Calculated properties

Within PET-OMAD-S+D3(BJ) (machine-learned potential), HfSeS in P3m1 (3 + 3 superlattice) is found to have an average κ<sub>L</sub> at 300 K of 7.121 W m⁻¹ K⁻¹, a κ<sub>L</sub> (⊥ c, 300 K) of 9.897 W m⁻¹ K⁻¹, a lattice thermal conductivity in the c direction at 300 K of 1.570 W m⁻¹ K⁻¹ and a Tr(κ<sub>L</sub>)/3 at 300 K with zero isotopic mass variance of 7.221 W m⁻¹ K⁻¹.